Computed values

hexagonal LaZn5 (10-10) on cubic MgO (100)
functional: r²SCAN+rVV10 with HSE06 band edges
remark: this method failed a lab check: a barrier's change between two metals on one substrate
n-type barrier height: 2.81 eV
p-type barrier height: 3.88 eV

spinel tricobalt tetraselenide in Fd-3m, cubic
functional: DFT (r2SCAN)
bulk modulus B: 90 GPa

Ge3Te2Se in C2/m, monoclinic, hole carriers
functional: HSE06 + SOC
Seebeck coefficient at 900 K and a carrier concentration of 1e+18 cm⁻³: 135 μV K⁻¹
Seebeck coefficient at 900 K and a carrier concentration of 1e+19 cm⁻³: 268 μV K⁻¹
Seebeck coefficient at 900 K and a carrier concentration of 1e+20 cm⁻³: 214 μV K⁻¹
Seebeck coefficient at 900 K and a carrier concentration of 1e+21 cm⁻³: 92 μV K⁻¹

Ti2ZrN in Cmmm, orthorhombic
functional: DFT (r2SCAN)
energy below which phonons contribute half of the electrical resistivity at 77 K: 21 meV

CrKRb2OF5 in Fmm2, orthorhombic
functional: r²SCAN+U shifted to the HSE06 gap
zero-frequency electronic refractive index: 1.54
ε_∞: 2.38
n at 589 nm: 1.56
zero-frequency electronic birefringence Δn(0): 0.152
589 nm birefringence: 0.168
energy at which direct absorption first reaches 1 per micrometre: 2.71 eV

AlGa3B3N7 in R3m, rhombohedral, at p = 12 GPa
functional: DFT (r2SCAN)
frequency of the lowest Γ-point optical mode (negative values denote imaginary frequencies): 81.87 cm⁻¹
κ_l,avg (300 K): 17.11 W/m·K
in-plane (⊥ c) lattice thermal conductivity at 300 K: 14.39 W/m·K
c-axis component of the lattice thermal conductivity tensor at 300 K: 22.55 W/m·K
directionally averaged lattice thermal conductivity at 300 K without isotope scattering: 17.35 W/m·K

NpAg2Rb3Br9 in P-3m1, trigonal
functional: r²SCAN+U
E_f: -1.47 eV per atom

CuIr3Hf4 in I4/mmm, tetragonal
functional: DFT (r2SCAN)
bare intraband plasma frequency ħω_p: 4.05 eV
minimum Drude plasma frequency over polarization directions: 3.90 eV
energy of the lowest-lying plasmon: 15.90 eV
quasi-static Q_LSPR (−ε_1/ε_2) at 633 nm: 0.20
α_s (opaque sample): 43 %
visible light transmission (VLT) through a 10 nm film: 32 %

CuLiSbO4 in Imma, orthorhombic
functional: DFT (r2SCAN)
net magnetization: 0.14 μB per atom

WC-type chromium monocarbide
functional: DFT (r2SCAN)
net magnetization: 0.00 μB per atom

Na2C2O4N8·3H2O in C2, monoclinic
functional: DFT (r2SCAN)
slope of E_g versus pressure: -8.1 meV/GPa
computed band gap volume deformation potential: 0.18 eV
computed change in the smallest direct energy gap per unit volumetric strain: 0.18 eV
incompressibility K: 21.9 GPa

Pt2CuAu6 in C2/m
functional: DFT (r2SCAN)
zz component of the Cu electric-field-gradient tensor in its principal axis system: 0.27 ×10²¹ V/m²
Cu-site field-gradient asymmetry parameter: 0.31
unsigned quadrupole coupling constant (QCC) of Cu: 1.41 MHz
max. NQR freq. (Cu): 0.716 MHz

β-Ga2O3 (-201) with a Hf2Si overlayer
functional: DFT (r2SCAN)
interfacial energy γ: -3.46 J/m^2

Ga4Ru5Mo in P4/mmm, tetragonal
functional: DFT (r2SCAN)
ε″ (interband, 3 eV): 18
ε″ (interband, 5 eV): 8.5

MoTaHf in Imma, orthorhombic
functional: DFT (r2SCAN)
shortest Mo–Mo distance: 2.65 Å
closest Ta–Mo contact distance: 2.71 Å
closest Hf–Mo contact distance: 3.14 Å

MnAgS2 in P-1, triclinic
functional: r²SCAN + SOC
magnetocrystalline anisotropy constant: 0.73 MJ/m³
MAE: 0.34 meV per magnetic atom